Computed values

crystal & symmetry & case & theory & WF [eV] \\
\hline
Zr5C4 & P-1 & (100) surface plane & r2SCAN & 3.3 \\